Calculated properties

La2Co3PdAs4 in P-4m2 was studied in DFT-r2SCAN, where its electric field gradient (EFG) V_zz at lanthanum nuclei equals -0.52 ×10²¹ V/m², its (V_xx − V_yy)/V_zz at the La site equals 0.43, its abs(C_Q) for La equals 2.59 MHz and its highest ν_NQR(La) equals 0.545 MHz.